DFT results

BiIn<sub>2</sub>Te(001) [Cmcm, no. 63], 9.2 Å thick film / HSE06 / workfunction 4.26 eV
amorphous Ge<sub>20</sub>As<sub>5</sub>S<sub>45</sub>Te<sub>30</sub> / r2SCAN with HSE06's shift (remark: a learned potential made the glass) / index of refraction (n) for 1550 nm light 2.778
indium(III) telluride (In<sub>2</sub>Te<sub>3</sub>) [I4<sub>1</sub>md, no. 109], Mg incorporated on the In sublattice / r2SCAN+rVV10 with HSE06 band edges (remark: further charges may be stable) / number of unpaired electrons per defect of charge 0 1 / number of unpaired electrons per defect of charge -1 0.00
InMgS<sub>4</sub>Sc(110) [P4<sub>1</sub>22, no. 91] / r2SCAN+rVV10 (remark: may be polar) / surface energy per unit area 0.87 J/m^2
Cu<sub>4</sub>HfMg [F-43m, no. 216] / r2SCAN / shear modulus of elasticity 66.0 GPa / E 170 GPa / lateral contraction ratio ν 0.29 / density ρ 8.96 g/cm3 / bulk modulus of elasticity 133 GPa / elastic anisotropy index Aᵁ 0.21
Sc6GaAl [P4/mmm] / r2SCAN / average Bader volume of Sc 15.8 Å3 / average Bader volume of Ga 35.0 Å3 / average Bader volume of Al 36.5 Å3
Ir<sub>5</sub>Mn [Cm, no. 8] / r2SCAN / elastic constant C<sub>44</sub> 159 GPa / elastic constant C<sub>55</sub> 139 GPa / elastic constant C<sub>66</sub> 125 GPa / elastic constant C<sub>15</sub> -36.9 GPa / elastic constant C<sub>25</sub> -1.8 GPa / elastic constant C<sub>35</sub> 33.5 GPa
anti-Ruddlesden-Popper Ca<sub>4</sub>OSb<sub>2</sub> / r2SCAN+rVV10 / constant-volume specific heat (Cv, 298 K) 0.387 J/g·K
bcc Na(110) grown on zircon-type GdVO<sub>4</sub>(100) / r2SCAN+rVV10 (remark: this method failed a lab check: work of separation) / work of separation (WoS) 0.830 J/m^2
AgAsNa<sub>2</sub>Se<sub>4</sub> [I-4, no. 82] / r2SCAN+D3(BJ) / hole effective mass m<sub>h</sub>* harmonically averaged over directions 1.510 m0
4H-silver [P6<sub>3</sub>/mmc, no. 194], +1.2% uniaxial deformation along [11-20] / PBEsol (remark: without LO-TO splitting) / maximum zone-center phonon frequency (no LO-TO splitting) 180 1/cm
Ga<sub>3</sub>Hf<sub>3</sub>Nb<sub>2</sub> [P6<sub>3</sub>/mcm, no. 193] / r2SCAN / electric field gradient V<sub>zz</sub> at Hf -12.9 ×10²¹ V/m² / asymmetry parameter of the electric field gradient at Hf 0.45 / abs(C<sub>Q</sub>) for Hf 1055 MHz / position of the highest-frequency peak in the hafnium NQR spectrum 221 MHz / electric field gradient V<sub>zz</sub> at Nb -3.43 ×10²¹ V/m² / asymmetry parameter of the electric field gradient at Nb 0.00
Ga3Al2P3As2 [R3m] / HSEsol / calculated minimum direct band gap 2.048 eV
TiTaPdCu [P4mm] / r2SCAN / CIELAB lightness L* 80 / a* coordinate in CIELAB color space -1 / CIELAB yellow-blue coordinate b* 3 / C* 4
Ga2SeSTe [Cc, #9], +1.5% shear strain between [010] and [001] / r2SCAN (remark: doubtful) / hole effective mass m<sub>h</sub>* harmonically averaged over directions 0.570 m0
Pd6Au2O9 [P-1] / r2SCAN / density ρ 8.75 g/cm3 / cohesive energy 3.77 eV atom⁻¹ / Fermi-level density of states 0.105 per eV per atom